Simulation summary

- La3NdTe4Cl4 (Pmm2, orthorhombic): PBEsol density ρ 6.201 g/cc, nearest-neighbor distance averaged over all atoms 3.057 angstrom
- CoGaO3 (R3c), no spin: r2SCAN+U density ρ 6.48 g/cc
- Ti3O5 (Cm, monoclinic): r2SCAN+U density ρ 3.92 g/cc, signed distance to the hull of all other phases (positive above) -8 meV atom⁻¹ [observed: Ti3O5 (β): density = 4.29 g/cm³]
- Ba2ZnN2 (I4/mmm, tetragonal): r2SCAN density ρ 5.43 g/cc, signed distance to the hull of all other phases (positive above) -55 meV atom⁻¹, cohesive energy 3.64 eV atom⁻¹
- La3Pd15Bi2 (P63/mmc, hexagonal): r2SCAN density ρ 11.18 g/cc, cohesive energy 4.46 eV atom⁻¹, density of states at the Fermi energy 0.34 per eV per atom
- Ca3La4O9 (Cc, monoclinic): r2SCAN density ρ 5.69 g/cc, signed distance to the hull of all other phases (positive above) 70 meV atom⁻¹, cohesive energy 6.41 eV atom⁻¹
- amorphous Ta78Zr22 oxide: r2SCAN+rVV10 (remark: a learned potential made the glass) density ρ 7.234 g/cc, elastic modulus (E) 96.064 GPa, average cation coordination 5.870, avg. bond length 2.007 angstrom, formation energy E_f -3.141 eV atom⁻¹
- CuHfVO5 (P1, triclinic): r2SCAN density ρ 7.30 g/cc, signed distance to the hull of all other phases (positive above) 53 meV atom⁻¹, cohesive energy 6.22 eV atom⁻¹
- Zr3Zn11 (Immm, orthorhombic): r2SCAN density ρ 7.44 g/cc, signed distance to the hull of all other phases (positive above) 14 meV atom⁻¹, cohesive energy 2.65 eV atom⁻¹, density of states at the Fermi energy 0.48 per eV per atom
- Zr4Pd2N (Fd-3m, cubic): r2SCAN density ρ 8.07 g/cc, signed distance to the hull of all other phases (positive above) 0 meV atom⁻¹, cohesive energy 6.11 eV atom⁻¹, density of states at the Fermi energy 0.65 per eV per atom
- Li6Ba4TaNbN8 (C2): HSE06 density ρ 5.317 g/cc, nearest-neighbor distance averaged over all atoms 2.145 angstrom, unit-cell edge length a 11.21 angstrom, cell parameter along the b axis 5.638 angstrom, c 11.02 angstrom, conventional unit cell angle β 118.9 °
- Ca11Pb2Ge17O48 (P1, triclinic): HSE06 density ρ 5.09 g/cc
- La4IrCu2Si3HCl (R3m, rhombohedral): r2SCAN density ρ 6.54 g/cc, cohesive energy 5.00 eV atom⁻¹, density of states at the Fermi energy 0.42 per eV per atom
- UHf2O6 (C2/m): PBEsol density ρ 9.240 g/cc, nearest-neighbor distance averaged over all atoms 2.036 angstrom, unit-cell edge length a 10.53 angstrom, cell parameter along the b axis 3.870 angstrom, c 7.036 angstrom, conventional unit cell angle β 120.0 °
- glassy Si0.53B0.23Ge0.15Zr0.09O1.885: r2SCAN+rVV10 (remark: a learned potential made the glass) density ρ 2.659 g/cc, elastic modulus (E) 50.387 GPa, average cation coordination 3.908, avg. bond length 1.645 angstrom, formation energy E_f -2.720 eV atom⁻¹
- Mg2Zn3S5 (I-4m2): HSE06 density ρ 3.205 g/cc, nearest-neighbor distance averaged over all atoms 2.375 angstrom, unit-cell edge length a 3.894 angstrom, c 27.68 angstrom, mean Zn-site bond distance (CN = 4) 2.360 angstrom
- zinc-blende ZnS (F-43m): r2SCAN+rVV10 density ρ 4.18 g/cc, signed distance to the hull of all other phases (positive above) -571 meV atom⁻¹, cohesive energy 3.35 eV atom⁻¹ [observed: density = 4.1 g/cm³ (β (cubic), theoretical density), cohesive energy = 3.11 eV per atom (zincblende)]
- CsCu2NbO4 (I4/mcm, tetragonal): r2SCAN density ρ 3.98 g/cc, signed distance to the hull of all other phases (positive above) 131 meV atom⁻¹, cohesive energy 5.04 eV atom⁻¹
- K3InF6 (Pn-3, cubic): r2SCAN density ρ 3.19 g/cc
- Er2NiAs2 (P63/mmc): r2SCAN density ρ 9.06 g/cc, signed distance to the hull of all other phases (positive above) 30 meV atom⁻¹, density of states at the Fermi energy 0.21 per eV per atom
- Y3Bi2Te (Immm, orthorhombic): r2SCAN+rVV10 density ρ 7.39 g/cc, signed distance to the hull of all other phases (positive above) 0 meV atom⁻¹, cohesive energy 4.74 eV atom⁻¹, density of states at the Fermi energy 0.32 per eV per atom